First-principles data

Ga2ZnPo4 (space group Aem2) by DFT-PBEsol → cell volume V (Z = 4) 905.5 Å³
3R-molybdenum(IV) telluride (space group R3m) by optB88-vdW → cell volume V (hexagonal axes) 247.4 Å³, number of atoms in the cell 9
MoCrLaO6 (space group P-31c) by r²SCAN+U → cell volume V 236.9 Å³, number of atoms in the cell 18
IrZr2 (space group I4/mcm) by DFT-r2SCAN → cell volume V (12 atoms) 244.3 Å³
Ti5TaCo4 (space group P4/mmm) by EAM (force field) → cell volume V 149.4 Å³, number of formula units Z 1
LuCaNaF6 (space group P3) by PET-MAD-S 1.6 (machine-learned potential) → cell volume V 106.0 Å³, number of formula units Z 1
Re4Si7 (space group Cm) by HSEsol → cell volume V (44 atoms) 588.3 Å³
Ti6Sc3C8 (space group P-31m) by DFT-r2SCAN → cell volume V (34 atoms) 394.4 Å³
CdK4P2 (space group R-3m) by LAK → cell volume V (hexagonal axes) 759.6 Å³, number of atoms in the cell 21
NaBiF4 (space group R-3m) by RPBE → cell volume V (hexagonal axes) 298.0 Å³, number of atoms in the cell 18
CaCs2I4 (space group I4/mmm) by r²SCAN+rVV10 → cell volume V (14 atoms) 698.0 Å³, volume per atom 49.86 Å³
thorium nitride iodide (space group P4/nmm) by r²SCAN+D4 → cell volume V 158.8 Å³, number of atoms in the cell 6